When GdCu3Fe4O12 (space group Im-3) is calculated with r2SCAN+U, the E_above_hull is 13 meV per atom and the mass per unit volume is 6.31 g cm⁻³.